| compound | space group | theory | result |
|---|---|---|---|
| Na2ZnGe | Cmcm | HSE06 + spin-orbit coupling | Seebeck coefficient at zero doping and 300 K with 1/τ(E) ∝ DOS(E) 41 μV/K; Seebeck coefficient at zero doping and 600 K with 1/τ(E) ∝ DOS(E) 32 μV/K; Seebeck coefficient at zero doping and 900 K with 1/τ(E) ∝ DOS(E) 20 μV/K |
| Ca₃GaAs₃ | Cmce | r²SCAN+rVV10 shifted to the HSE06 gap | static refractive index n(0) 3.00; ε_inf 8.99; index of refraction at 589 nm 3.69; Δn(λ → ∞) 0.088; birefringence at 589 nm 0.286; direct optical absorption onset E_onset at 1 μm⁻¹ 1.68 eV |
| Yb₂Co₂SiC | Immm | DFT (r2SCAN) | D(E_F) 1.28 per eV per atom |
| Y6Zn2In | Immm | DFT (r2SCAN) | mean Bader basin volume V_Bader of Y 23.1 Å^3; mean Bader basin volume V_Bader of Zn 31.3 Å^3; mean Bader basin volume V_Bader of In 47.6 Å^3 |
| ludwigite-type Cu₂FeO₂(BO₃) | - | r²SCAN+U | ΔE to next VB (same spin) 0.00 eV |
| Pt₄AuZn₁₀ | R3̄m | DFT (r2SCAN) | volume-normalised absorption cross-section of a small spherical particle in water over 400–700 nm 18 μm²/μm³; volume-normalised absorption cross-section of a small spherical particle in water over 700–1350 nm 2.9 μm²/μm³ |
| Ba₂PtRhN₂ | Pmmm | DFT (r2SCAN) | bulk modulus K 100 GPa |
| Ag₂PbSeS | I4cm | r²SCAN+rVV10 | electric field gradient V_zz at S 2.33 ×10²¹ V/m²; asymmetry parameter of the electric field gradient at S 0.00; S quadrupolar coupling constant C_Q (absolute value) 3.91 MHz; position of the highest-frequency peak in the sulfur NQR spectrum 1.96 MHz |